Computed values

Calculations on TaNSe [No. 166] (at 300 K) with r2SCAN+rVV10 yield a 50% thermal conductivity accumulation frequency at 100 nm grain size of 101 cm^-1 and a 90% thermal conductivity accumulation frequency at 100 nm grain size of 173 cm^-1.
Calculations on RhSi2O(PO4)3 [No. 150] (at 600 K) with r2SCAN yield a 90% thermal conductivity accumulation frequency at 100 nm grain size of 341 cm^-1.
With r2SCAN, we obtain for ThTa2O7 [No. 12] (at 300 K) a 50% thermal conductivity accumulation frequency at 100 nm grain size of 93 cm^-1 and a 90% thermal conductivity accumulation frequency at 100 nm grain size of 428 cm^-1.
Calculations on AgMgRhF6 [No. 163] (at 300 K) with r2SCAN yield a 50% thermal conductivity accumulation frequency at 100 nm grain size of 55 cm^-1 and a 90% thermal conductivity accumulation frequency at 100 nm grain size of 218 cm^-1.
With r2SCAN, we obtain for AgTaS3 [Cmcm] (at 300 K) a 50% thermal conductivity accumulation frequency at 100 nm grain size of 106 cm^-1 and a 90% thermal conductivity accumulation frequency at 100 nm grain size of 250 cm^-1.
With r2SCAN+rVV10, we obtain for Sr2CuO2I2 [No. 139] (at 600 K) a 50% thermal conductivity accumulation frequency at 100 nm grain size of 57 cm^-1 and a 90% thermal conductivity accumulation frequency at 100 nm grain size of 225 cm^-1.
Calculations on gamma-AlH3 (at 300 K) with r2SCAN yield a 50% thermal conductivity accumulation frequency at 100 nm grain size of 125 cm^-1 and a 90% thermal conductivity accumulation frequency at 100 nm grain size of 253 cm^-1.
Calculations on CaScAlSiO6 [No. 5] (at 300 K) with r2SCAN yield a 50% thermal conductivity accumulation frequency at 100 nm grain size of 107 cm^-1 and a 90% thermal conductivity accumulation frequency at 100 nm grain size of 277 cm^-1.
With r2SCAN, we obtain for CaGeF6 [No. 148] (at 300 K) a 50% thermal conductivity accumulation frequency at 100 nm grain size of 47 cm^-1 and a 90% thermal conductivity accumulation frequency at 100 nm grain size of 348 cm^-1.
With r2SCAN, we obtain for Ho3ScO6 [No. 148] (at 300 K) a 50% thermal conductivity accumulation frequency at 100 nm grain size of 73 cm^-1 and a 90% thermal conductivity accumulation frequency at 100 nm grain size of 147 cm^-1.
Calculations on ZnSiAsP [No. 24] (at 300 K) with r2SCAN yield a 50% thermal conductivity accumulation frequency at 100 nm grain size of 72 cm^-1 and a 90% thermal conductivity accumulation frequency at 100 nm grain size of 169 cm^-1.
With r2SCAN, we obtain for YOS [Cmce] (at 600 K) a 50% thermal conductivity accumulation frequency at 100 nm grain size of 113 cm^-1 and a 90% thermal conductivity accumulation frequency at 100 nm grain size of 408 cm^-1.
With r2SCAN+rVV10, we obtain for La4N2Te3 [No. 62] (at 600 K) a 50% thermal conductivity accumulation frequency at 100 nm grain size of 38 cm^-1 and a 90% thermal conductivity accumulation frequency at 100 nm grain size of 362 cm^-1.
With r2SCAN, we obtain for beta-FeSi2 (at 600 K) a 50% thermal conductivity accumulation frequency at 100 nm grain size of 163 cm^-1 and a 90% thermal conductivity accumulation frequency at 100 nm grain size of 328 cm^-1.
Calculations on ZnMnCr4Te8 [No. 216] (at 600 K) with r2SCAN+rVV10 yield a 50% thermal conductivity accumulation frequency at 100 nm grain size of 44 cm^-1 and a 90% thermal conductivity accumulation frequency at 100 nm grain size of 84 cm^-1.
Calculations on K2CaMgSb2 [No. 115] (at 600 K) with r2SCAN+rVV10 yield a 50% thermal conductivity accumulation frequency at 100 nm grain size of 45 cm^-1 and a 90% thermal conductivity accumulation frequency at 100 nm grain size of 123 cm^-1.